According to r²SCAN, the (001) Br2 I4 Rb2 Tc1 surface (C2/m, #12) (12.6-Å-thick slab) (remark: doubtful: a label or description may not fit the structure that was computed) has a surface energy of 0.08 J/m2.
At the r²SCAN level, the (112) surface of VNi12AuZn2 (I4/mmm) shows a surface energy of 2.25 J/m2.
According to r2SCAN+rVV10, the (011) S2 Te1 Y2 surface (Immm, #71) has a surface energy of 0.52 J/m2.
At the r²SCAN level, the (114) Au6 Cd1 Pd1 surface (I4/mmm, #139) shows a surface energy of 0.93 J/m2.
According to r²SCAN, the (310) Cu4 La1 Pd8 surface (I4/mmm, #139) has a surface energy of 1.60 J/m2.
According to r²SCAN, the (10-11) Be1 N2 W1 surface (P6_3mc, #186) (remark: may be polar) has a surface energy of 2.72 J/m2.
According to r²SCAN, the (111) Lu1 Mg1 Zn2 surface (Fm-3m, #225) has a surface energy of 1.41 J/m2.
According to r²SCAN, the (110) Ba1 K1 Mo1 Nb1 O6 surface (Fddd, #70) has a surface energy of 1.10 J/m2.
According to r2SCAN+rVV10, the (0001) Te3 Zr2 surface (R-3, #148) (top layer a half layer of Zr, then 3 Te) has a surface energy of 0.75 J/m2.
At the r²SCAN level, the (100) ordered Hf0.8Zr0.2N surface (I4/m, #87) (top layer a half layer of ZrN, then HfN) shows a surface energy of 2.11 J/m2.
At the PBEsol level, the (112) Ag3 Ga1 In8 surface (P422, #89) shows a surface energy of 0.59 J/m2.
According to r²SCAN, the (2-1-13) La7 N14 Sr1 Zr6 surface (R-3, #148) has a surface energy of 1.06 J/m2.
At the r²SCAN level, the (100) O4 Sn1 W1 surface (P2_13, #198) (top layer O, then O) shows a surface energy of 0.28 J/m2.
At the r²SCAN level, the (110) rocksalt TaC surface (top layer TaC, then TaC) shows a surface energy of 3.44 J/m2. As measured, TaC (phase not stated) has a mean surface energy of 1.29 J/m² (1373 K).
According to HISS, the (100) Ba4 Br1 Sb1 Te2 surface (I4/mmm, #139) (6.9-Å-thick slab) (remark: doubtful: it includes the strain energy of another functional's geometry) has a surface energy of 0.27 J/m2.
At the r2SCAN+rVV10 level, the (301) Ag1 Be5 Cu9 Si5 Te20 surface (I-4, #82) (remark: perhaps lowered by a distortion) shows a surface energy of 0.61 J/m2.
According to r²SCAN, the (001) Ru1 Sb2 U1 surface (P4/nmm, #129) (top layer a half layer of Sb, then U) has a surface energy of 0.91 J/m2.
According to r2SCAN+U, the (100) Ca2 Cl1 Fe1 O3 surface (P4/nmm, #129) (top layer Ca2 Cl1 Fe1 O3, then Ca2 Cl1 Fe1 O3) has a surface energy of 0.87 J/m2.
At the r2SCAN+rVV10 level, the (103) surface of CdZnTe2 (I-42d) shows a surface energy of 0.54 J/m2.
According to r²SCAN, the (111) monoclinic ZrO2 surface has a surface energy of 1.35 J/m2. Measurements on ZrO2 (monoclinic, P21/c) find a mean surface energy of 3.4 J/m² (surface enthalpy, anhydrous surface, averaged over facets, calorimetry on nanoparticles).
At the r²SCAN level, the (102) As1 Cu1 Ge1 Hf1 surface (P4/nmm, #129) shows a surface energy of 1.23 J/m2.
At the r²SCAN level, the (10-14) Al15 Hf1 La15 O48 Sn1 surface (R3, #146) shows a surface energy of 1.50 J/m2.
According to r2SCAN+rVV10, the (103) ordered Mg0.25Hg0.25Zn0.5Se surface (I-4, #82) has a surface energy of 0.64 J/m2.
According to r²SCAN, the (100) Ag1 Cu4 Zr1 surface (F-43m, #216) (top layer a half layer of Ag, then 2 Cu) has a surface energy of 1.76 J/m2.
According to PBEsol, the (110) surface of IrRh (Pmmn) (11.0 Å film) has a surface energy of 2.59 J/m2.
At the PBEsol level, the (001) NaCl-type ThN surface (10.2-Å-thick slab) shows a surface energy of 1.32 J/m2.
At the r2SCAN+U level, the (001) Mo1 O6 Sn2 surface (P4_2/mnm, #136) (top layer SnO2, then MoO2) shows a surface energy of 1.28 J/m2.
According to r²SCAN, the (10-11) B1 Na1 Pt3 surface (P6/mmm, #191) (top layer a half layer of Na, then 3 Pt) has a surface energy of 1.64 J/m2.
At the r²SCAN level, the (001) Mo4 Ni3 Si5 surface (Amm2, #38) (spin polarisation off) shows a surface energy of 1.96 J/m2.
At the r²SCAN level, the (100) surface of Sc3MgC (Pm-3m) shows a surface energy of 1.20 J/m2.
At the PBEsol level, the (110) Ag1 Mg1 Sn1 surface (I4/mmm, #139) (9.0-Å-thick slab) shows a surface energy of 0.67 J/m2.
According to r2SCAN+rVV10, the (201) C8 F4 N2 surface (C2, #5) has a surface energy of 0.09 J/m2.